Q: What does G0W0 with spin-orbit coupling give for LuAP (LuAlO₃) [Pnma]?
A: The theoretical VBM–CBM gap is 8.70 eV.

Task: estimate the hybrid DFT (HSE06) result for Ti₈Al₃Ga₃ [C2/m].
Answer: theoretical VBM–CBM gap 0.00 eV

Task: estimate the hybrid DFT (HSE06) result for Sr₈Mn₃N₈ [C2/m].
Answer: theoretical VBM–CBM gap 0.00 eV

Task: estimate the hybrid DFT (HSE06) result for BaPd2S4 [P21/m] (-0.8% biaxial strain in the (001) plane).
Answer: theoretical VBM–CBM gap 1.72 eV

Task: estimate the hybrid DFT (HSE06) result for C14H12O8S4 [P-1].
Answer: theoretical VBM–CBM gap 1.58 eV

Q: What does hybrid DFT (HSE06) give for Al3GaP2As2 [P-1]?
A: The theoretical VBM–CBM gap is 1.03 eV.

Task: estimate the DFT (PBEsol) result for SrScPt₂Ga₂ [P-3m1].
Answer: theoretical VBM–CBM gap 0.00 eV

Task: estimate the hybrid DFT (HSE06) result for Na₂TiCrSe₄ [P2/m] (remark: doubtful).
Answer: theoretical VBM–CBM gap 1.07 eV